We ran r2SCAN+rVV10 on CePaSe<sub>4</sub> (P4/mmm) and found that its μ_0M_s is 0.072 T and its spin polarization at the Fermi level is 100 %.
We ran r²SCAN on MgZrAg<sub>2</sub> (P4/mmm) and found that its μ_0M_s is 0.13 T and its spin polarization at the Fermi level is 19 %.
When Ti<sub>2</sub>Fe<sub>5</sub>AlB<sub>2</sub> (P4/mbm) is calculated with r²SCAN, the μ_0M_s is 0.50 T and the spin polarization at the Fermi level is -63 %.
When C<sub>14</sub>H<sub>34</sub>CuN<sub>4</sub>O<sub>18</sub>S<sub>2</sub> (P-1) is calculated with r2SCAN+rVV10, the μ_0M_s is 0.018 T.
When MnCo (Imma) is calculated with r²SCAN, the μ_0M_s is 2.47 T and the spin polarization at the Fermi level is -34 %.
We ran r²SCAN on Ca3MnP3 (Imm2) and found that its μ_0M_s is 0.29 T and its spin polarization at the Fermi level is 100 %.
We ran r²SCAN on CaCrRuP<sub>2</sub> (I-4m2) and found that its μ_0M_s is 0.39 T and its spin polarization at the Fermi level is 21 %.
When FeCoPt<sub>2</sub> (Cmmm) is calculated with r²SCAN, the μ_0M_s is 1.30 T and the spin polarization at the Fermi level is -57 %.
When Co2NiPdN (P4/mmm) is calculated with r²SCAN, the μ_0M_s is 0.99 T and the spin polarization at the Fermi level is -78 %.
We ran r2SCAN+U on CsK2WF6 (P21/c) and found that its μ_0M_s is 0.18 T.
We ran r2SCAN+U on CaLaCrMoO<sub>6</sub> (Pc) and found that its μ_0M_s is 0.097 T.
When ScZr<sub>5</sub>Zn<sub>4</sub> (P4/mmm) is calculated with r²SCAN, the μ_0M_s is 0.049 T and the spin polarization at the Fermi level is 8 %.
When Fe<sub>3</sub>Co (P4/nmm) is calculated with r²SCAN, the μ_0M_s is 2.51 T and the spin polarization at the Fermi level is -30 %. In experiments on Fe3Co (phase not stated), the saturation magnetisation is 2.504 T (298 K).
When MnTi3O8 (P63mc) is calculated with r2SCAN+U, the μ_0M_s is 0.27 T.
We ran r²SCAN on Zr4PdZn3 (P4/mmm) and found that its μ_0M_s is 0.063 T and its spin polarization at the Fermi level is 5 %.
When LiHgCdF6 (P312) is calculated with r²SCAN, the μ_0M_s is 0.097 T and the spin polarization at the Fermi level is -100 %.